First-principles data

With DFT-PBEsol, we obtain for RbAuF$_{4}$ [Immm, No. 71] a unit cell volume (Z = 4) of 416.9 Å³ and a volume per atom of 17.37 Å³.
Calculations on V$_{2}$Mo$_{3}$ [R-3m, No. 166] with DFT (r2SCAN) yield a unit cell volume (hexagonal axes) of 219.0 Å³ and a number of formula units Z of 3.